DFT results

1. rhombohedral PrCuO2 (space group R-3m, no. 166): r2SCAN meta-GGA average electronic dielectric constant 4.60, average static dielectric constant 11.8, mean energy ⟨ħω⟩ of the polar phonon modes 45 meV, average phonon energy 35 meV
2. monoclinic ErBiSe3 (space group P2_1/m, no. 11): r2SCAN meta-GGA average electronic dielectric constant 8.90, average static dielectric constant 27.8, mean energy ⟨ħω⟩ of the polar phonon modes 20 meV, average phonon energy 14 meV